Calculated properties

Q: What does r2SCAN meta-GGA give for La2W3O12 [C2/c]?
A: The mean Bader charge (La) is 2.31 e, the mean Bader charge (W) is 3.02 e and the mean Bader charge (O) is -1.14 e.

Task: estimate the r2SCAN meta-GGA result for Sr2MgPd3Sb4 [#115].
Answer: unscreened plasma energy of free electrons 3.53 eV, least unscreened plasma energy over polarisations 2.41 eV, lowest plasmon 12.91 eV, sunlight absorbed by an opaque piece 49 %, daylight through a 10 nm film 56 % and width of hyperbolic range 0.00 eV

Task: estimate the r2SCAN meta-GGA result for LaMn5Ge3 [#63].
Answer: formation energy -0.39 eV/atom

Task: estimate the r2SCAN meta-GGA result for InGa2N3 [#9].
Answer: isochoric specific heat at 298 K 0.368 J/(g K)